crystal & space group & system & functional & result \\
\hline
double perovskite Sr$_2$CrOsO$_6$ & R$\bar{3}$, no. 148 & temperature: 600 K & r2SCAN+U & lattice thermal conductivity (a) 2.0 W/(m K); lattice thermal conductivity (b) 2.0 W/(m K); lattice thermal conductivity (c) 2.1 W/(m K) \\
K$_3$NpO$_4$(OH)$_2$ & Pccn, no. 56 & - & DFT (r2SCAN) & bulk modulus 36 GPa \\
Ba$_2$ScO$_3$F & P4/nmm, no. 129 & - & DFT (r2SCAN) & shear modulus 43.1 GPa; Young's modulus 112 GPa; Poisson ratio 0.30; density 5.48 g/cm³; hydrostatic bulk modulus 91.4 GPa; universal anisotropy index 0.40 \\
ZrNi$_2$Pt & Cmcm, no. 63 & - & DFT (r2SCAN) & states at Fermi level with spin-orbit coupling 0.26 per eV per atom; cohesive energy with spin-orbit coupling 5.67 eV/atom \\